formula	symmetry	functional	result
Na₂CeYSe₄	P2/m	r²SCAN+rVV10	electron mass in a direction 2° away from the perpendicular to the b–c plane 0.84 mₑ; electron effective mass along b 0.89 mₑ; me* (2° from [001]) 0.97 mₑ
YCoIn4	Pmma	DFT-r2SCAN	shortest Co–In bond length 2.55 Å; shortest Y–Co bond length 2.94 Å